rock-salt bismuth monoselenide
functional: TPSS
unit cell volume: 231.4 Å³
number of atoms in the cell: 8

SnSi2O6 (C2, #5)
functional: AM05
unit cell volume (18 atoms): 245.4 Å³
volume per atom: 13.63 Å³